Crystal & Functional & Result \\
\hline
hexagonal BeO(10-10)/rhombohedral GaF3(11-20) heterointerface & r2SCAN+rVV10 with HSE06 band edges & valence band offset ΔEv (positive if lower in GaF3) 2.06 eV; conduction band offset ΔEc (positive if lower in GaF3) 3.89 eV \\
cubic AlP(111)A/rhombohedral CdCl2(0001) heterointerface & r2SCAN+rVV10 with HSE06 band edges & valence band offset ΔEv (positive if lower in CdCl2) 1.71 eV; conduction band offset ΔEc (positive if lower in CdCl2) -0.884 eV \\
cubic NaF(100)/tetragonal HfSiO4(110) heterointerface & r2SCAN+rVV10 with HSE06 band edges & valence band offset ΔEv (positive if lower in HfSiO4) -0.07 eV; conduction band offset ΔEc (positive if lower in HfSiO4) 1.47 eV \\
monoclinic ZnSiO3(110)/cubic BP(110) heterointerface & r2SCAN+rVV10 with HSE06 band edges & valence band offset ΔEv (positive if lower in BP) -2.32 eV; conduction band offset ΔEc (positive if lower in BP) 1.28 eV \\